At the optB86b-vdW level, oxonium nitrate (No. 146) shows a heat of formation of -0.7 eV/atom.

According to WC, CHfNTa (No. 156) (remark: doubtful: it includes the strain energy of another functional's geometry) has a heat of formation of -1.3 eV/atom.

At the r2SCAN meta-GGA level, Al₃As₂CuSe₂ (No. 115) shows a heat of formation of -0.7 eV/atom.

At the r2SCAN meta-GGA level, Cu₂HfTe₄Zn (No. 111) shows a heat of formation of -0.5 eV/atom.

At the DFT (PBE) level, Li3VO4 (I-42m) shows a heat of formation of -2.4 eV/atom.

At the r2SCAN meta-GGA level, Au3Cd (Pm-3m) shows a heat of formation of -0.2 eV/atom.

According to r2SCAN+rVV10, ThOTe (P4/nmm) (no spin) has a heat of formation of -2.9 eV/atom.

According to DFT (PBE), FeS4 (P21/c) has a heat of formation of -0.1 eV/atom.

At the DFT (PBE) level, Cd2CrSbO6 (P21/c) shows a heat of formation of -1.4 eV/atom.

According to r2SCAN meta-GGA, rhombohedral chromic chloride (No. 148) has a heat of formation of -1.5 eV/atom. As measured, CrCl3 (phase not stated) has a formation enthalpy of -556.5 kJ/mol (298 K).

According to DFT (PBEsol), Al₂CaLiSi₂ (No. 194) has a heat of formation of -0.2 eV/atom.

According to HSE06 hybrid DFT, CaScO2(NO2) (Cmm2) has a heat of formation of -2.2 eV/atom.